Calculated properties

RbCo2F6 [Imma] by PBE+U -> cell volume (Z = 4) 559.8 Å³, volume per atom 15.55 Å³
RbNiCrF6 [Imma] by r²SCAN+U -> cell volume 534.2 Å³, number of atoms in the cell 36
W2Ti3C5 [No. 187] by r²SCAN -> cell volume 105.7 Å³, number of formula units Z 1, volume per atom 10.57 Å³
Hf2N2Se [No. 71] by MACE-MPA-0 (machine-learned potential) -> cell volume (Z = 2) 176.1 Å³, volume per atom 17.61 Å³
WMo2Pt [No. 40] by EAM (force field) -> cell volume 259.8 Å³, number of formula units Z 4
Ba2LaVO6 [No. 36] by r²SCAN -> cell volume (40 atoms) 736.0 Å³
YCuCoGe2 [No. 119] by MACE-MPA-0 (machine-learned potential) -> cell volume 165.2 Å³, number of formula units Z 2, volume per atom 16.52 Å³
Ba2HfOS3 [No. 71] by MS-PBEl -> cell volume 343.2 Å³, number of formula units Z 2
TaCoB [Pnma] by r²SCAN -> cell volume (Z = 4) 129.1 Å³, volume per atom 10.76 Å³
Sc3Pd2GaSn3 [P-6] by PBEsol -> cell volume 176.5 Å³, number of atoms in the cell 9
Pt9CdIn2 [No. 164] by HSEsol+SOC -> cell volume (12 atoms) 187.4 Å³
Mn4AsCl5 [No. 12] by r²SCAN+U+rVV10 -> cell volume (Z = 2) 488.4 Å³